C12H17NO3S [P-1] by r2SCAN+rVV10 => magnitude of the S quadrupole coupling constant 1.83 MHz, highest-frequency S NQR line 0.946 MHz
C6H8CoO4 [P2/c] by r2SCAN+rVV10 => bulk modulus K 21 GPa
FrBe2BO3F2 [R32], ε_biax = -1% in the (0001) plane by PBEsol => cell volume per atom 13.9 Å3/atom
TlHg2TcCl8 [P-1] by r2SCAN+rVV10 => net magnetic moment μ 0.00 μ_B/atom
Co41Al20Fe15B24 glass by r²SCAN (remark: a learned potential made the glass) => harmonic specific heat at 100 K 0.233 kJ/(kg K), harmonic specific heat at 150 K 0.347 kJ/(kg K), harmonic specific heat at 200 K 0.423 kJ/(kg K), harmonic specific heat at 250 K 0.472 kJ/(kg K), harmonic specific heat at 300 K 0.506 kJ/(kg K), harmonic specific heat at 400 K 0.546 kJ/(kg K)
Mg2CoH5 [P4/nmm] by r2SCAN+rVV10 => net magnetic moment μ 0.00 μ_B/atom
mullite-type Bi2Al4O9, missing O atom (VO), at (x, y, z) = (0.14, 0.07, 0), Wyckoff 4g by HSE06 (remark: further charges may be stable) => trap level Et − Ev (2+/1+) 2.47 eV, trap depth Ec − Et (2+/1+) 1.62 eV, trap level Et − Ev (1+/0) 2.64 eV, trap depth Ec − Et (1+/0) 1.46 eV
Ta4Nb2C5 [C2/m] by r²SCAN => cell volume per atom 12.0 Å3/atom
La3Re2O10 [C2/m] by r²SCAN => CBM effective mass 4.00 m_e
Cs2(H3PO4)(SeO4) [P21/c] by r²SCAN => bulk modulus K 20 GPa
AgTiVO5 [P21/c] by r2SCAN+rVV10 => heat of formation -2.41 eV per atom
LaY3N4 [P4/nmm] by PBEsol => bulk modulus K 129 GPa
Sc2Te0.312Se2.688 [Fddd], random-alloy phase by r2SCAN+rVV10 => mixing energy 8.5 meV/atom, Ω (regular solution model) 0.152 eV per shared site, crystal density 4.65 g/cc, departure of the cell volume from Vegard's law (positive if larger) 0.1 %
Ta2RhSe6 [C2/m] by r2SCAN+rVV10 => unscreened plasma energy of the conduction electrons 2.48 eV, lowest principal unscreened plasma frequency 0.51 eV, lowest volume plasmon energy Ep 20.84 eV, solar absorptance at zero transmittance 63 %, fraction of daylight transmitted by a 10-nm-thick film 42 %, hyperbolic bandwidth 0.51 eV
hexagonal CdSe(11-20)/BaGeF6(10-10) stack by r2SCAN+rVV10 with HSE06 band edges => barrier height for holes going from CdSe to BaGeF6 4.92 eV, barrier height for electrons going from BaGeF6 to CdSe -2.18 eV
Cd4SnSe5 [I4/mmm] by r2SCAN+D3(BJ) => near-Fermi-level density of states (DOS, window half-width ≈ 0.2 eV) 0.121 states/eV per atom